DFT (r2SCAN) run on SrAu₄ [I4/mmm, tetragonal] finished: interband ε2 (0.5 eV) = 29, interband ε2 (0.75 eV) = 31, interband ε2 (1 eV) = 30, interband ε2 (1.25 eV) = 29, interband ε2 (1.5 eV) = 16, interband ε2 (2 eV) = 17